Calculated properties

Task: estimate the DFT (r2SCAN) result for YSc₂MgPd₄ in R3̄m.
Answer: states at the Fermi level 0.59 per eV per atom

Q: What does DFT (r2SCAN) give for ScHfPd₄Ga₂ in P6̄m2?
A: The states at the Fermi level is 0.57 per eV per atom.

Q: What does r2SCAN+rVV10 give for SrYBi₂ in R3̄m?
A: The states at the Fermi level is 0.59 per eV per atom.

Task: estimate the DFT (r2SCAN) result for Ba3PdAu in C2/m.
Answer: states at the Fermi level 0.64 per eV per atom

Task: estimate the r2SCAN+rVV10 result for La₆Ga₂ON in Fm3̄m.
Answer: states at the Fermi level 0.41 per eV per atom

Task: estimate the DFT (r2SCAN) result for Ti₃Rh₄Ga in Pmma.
Answer: states at the Fermi level 0.75 per eV per atom

Q: What does DFT (r2SCAN) give for CaLaMg₂Au₄ in R3̄m?
A: The states at the Fermi level is 0.52 per eV per atom.

Task: estimate the DFT (r2SCAN) result for ScCr4Al8 in I4/mmm.
Answer: states at the Fermi level 0.32 per eV per atom

Task: estimate the DFT (r2SCAN) result for AgIn2Ga in P4/mmm.
Answer: states at the Fermi level 0.34 per eV per atom

Q: What does DFT (r2SCAN) give for NiRh₄Ga₃ in R3̄m?
A: The states at the Fermi level is 0.50 per eV per atom.

Task: estimate the DFT (r2SCAN) result for AuSb in Fm3̄m.
Answer: states at the Fermi level 0.47 per eV per atom

Q: What does DFT (r2SCAN) give for MgFeRh in P4/nmm?
A: The states at the Fermi level is 0.32 per eV per atom.

Q: What does DFT (r2SCAN) give for Y3CoAl3Si2 in P-62m?
A: The states at the Fermi level is 0.26 per eV per atom.

Q: What does DFT (r2SCAN) give for SrPd4CuIn2 in R-3m?
A: The states at the Fermi level is 0.45 per eV per atom.

Task: estimate the r2SCAN+rVV10 result for AuInBi in C2/m.
Answer: states at the Fermi level 0.34 per eV per atom

Task: estimate the DFT (r2SCAN) result for Zr₃S₄ in Cmmm.
Answer: states at the Fermi level 0.48 per eV per atom

Q: What does DFT (r2SCAN) give for Sc4Zr2Ge3C3 in C2/c?
A: The states at the Fermi level is 0.36 per eV per atom.

Q: What does DFT (r2SCAN) give for Cu₃Au₂Al in Cmmm?
A: The states at the Fermi level is 0.29 per eV per atom.

Q: What does DFT (r2SCAN) give for RaCuAmS₃ in Cmcm?
A: The states at the Fermi level is 0.44 per eV per atom.

Task: estimate the r2SCAN+rVV10 result for Ba₂CuAgP₂ in P6̄m2.
Answer: states at the Fermi level 0.032 per eV per atom

Task: estimate the DFT (r2SCAN) result for Ca₂Al₃Si in R3̄m.
Answer: states at the Fermi level 0.38 per eV per atom

Task: estimate the DFT (r2SCAN) result for Nb2RhIr3 in Cmmm.
Answer: states at the Fermi level 0.51 per eV per atom

Q: What does DFT (r2SCAN) give for Ba₂CaPt₄Ga₃ in P4̄m2?
A: The states at the Fermi level is 0.51 per eV per atom.

Q: What does DFT (r2SCAN) give for Sc5Cu4Ag in P4/mmm?
A: The states at the Fermi level is 0.64 per eV per atom.